Computed values

According to r²SCAN+rVV10, Ca3PCl3 [Pm-3m] has a bulk modulus of 46 GPa.
According to r²SCAN, Al2Ir2MgMnTi2 [P-4m2, No. 115] has a bulk modulus of 163 GPa.
According to revTPSS, Reuss's bound, as under hydrostatic pressure, BaF4Zn [Cmc21, No. 36] has a bulk modulus of 53 GPa.
According to r²SCAN, InSn3Sr4 [Pmm2, No. 25] has a bulk modulus of 35 GPa.